DFT results

1. ordered Mg₀.₈Zn₀.₂Se [R3m, #160], selenium on the zinc site (Se_{Zn}): r2SCAN+rVV10 with HSE06 band edges (+2/+1) thermodynamic transition level above the valence band edge 0.31 eV, (+2/+1) thermodynamic transition level below the conduction band edge 2.74 eV, (+1/0) thermodynamic transition level above the valence band edge 0.84 eV, (+1/0) thermodynamic transition level below the conduction band edge 2.21 eV, (0/-1) thermodynamic transition level above the valence band edge 2.12 eV, (0/-1) thermodynamic transition level below the conduction band edge 0.93 eV